HSE06 run on KLiHg2Br6 (space group R-3) finished: calculated band gap = 3.49 eV
MN12-SX run on cubic K2ZrPoO6 (space group Fm-3m, cubic) finished: calculated band gap = 2.45 eV